Simulation summary

Mg2Si5N8 in No. 9 | hybrid DFT (HSE06) | lattice thermal conductivity (LTC) along the highest-LTC direction, HSE06-BTE, 300 K: 13.75 W/(m K)
Mg4Zr13O30 in P-1, temperature: 300 | hybrid DFT (HSE06) | lattice thermal conductivity (LTC) along the highest-LTC direction, HSE06-BTE, 300 K: 2.01 W/(m K) | average isotopically pure lattice thermal conductivity at 300 K (BTE, HSE06): 1.72 W/(m K) | τ_4ph⁻¹/τ_tot⁻¹ for heat-carrying phonons at T = 300 K (HSE06, Boltzmann equation): 17.9 % | Λ50 at 300 K (phonon BTE, HSE06): 4.6 nm | κ_lat (a axis, 300 K, HSE06 BTE): 1.76 W/(m K) | bb component of the lattice thermal conductivity tensor at 300 K (BTE with HSE06 force constants): 1.87 W/(m K)
stannite-type Cu2HgGeS4 | hybrid DFT (HSE06) | lattice thermal conductivity (LTC) along the highest-LTC direction, HSE06-BTE, 300 K: 2.37 W/(m K)
Ag2GeO3 in P212121, temperature: 300 | hybrid DFT (HSE06) | lattice thermal conductivity (LTC) along the highest-LTC direction, HSE06-BTE, 300 K: 1.37 W/(m K) | average isotopically pure lattice thermal conductivity at 300 K (BTE, HSE06): 1.16 W/(m K) | τ_4ph⁻¹/τ_tot⁻¹ for heat-carrying phonons at T = 300 K (HSE06, Boltzmann equation): 14.8 % | Λ50 at 300 K (phonon BTE, HSE06): 8.2 nm | κ_lat (a axis, 300 K, HSE06 BTE): 1.37 W/(m K) | bb component of the lattice thermal conductivity tensor at 300 K (BTE with HSE06 force constants): 0.91 W/(m K)
ZnCoFe4O8 in No. 160, temperature: 300 | hybrid DFT (HSE06) (remark: without scattering by spins) | lattice thermal conductivity (LTC) along the highest-LTC direction, HSE06-BTE, 300 K: 14.50 W/(m K) | average isotopically pure lattice thermal conductivity at 300 K (BTE, HSE06): 13.98 W/(m K) | κ_lat (a axis, 300 K, HSE06 BTE): 13.60 W/(m K) | bb component of the lattice thermal conductivity tensor at 300 K (BTE with HSE06 force constants): 13.60 W/(m K) | lattice thermal cond. κ_latt ∥ c (T = 300 K, HSE06, Boltzmann eq.): 14.50 W/(m K)
CdInSbTe in No. 31, temperature: 300 | hybrid DFT (HSE06) | lattice thermal conductivity (LTC) along the highest-LTC direction, HSE06-BTE, 300 K: 5.92 W/(m K) | average isotopically pure lattice thermal conductivity at 300 K (BTE, HSE06): 5.64 W/(m K) | τ_4ph⁻¹/τ_tot⁻¹ for heat-carrying phonons at T = 300 K (HSE06, Boltzmann equation): 17.6 % | Λ50 at 300 K (phonon BTE, HSE06): 186.0 nm | κ_lat (a axis, 300 K, HSE06 BTE): 5.92 W/(m K) | bb component of the lattice thermal conductivity tensor at 300 K (BTE with HSE06 force constants): 5.12 W/(m K)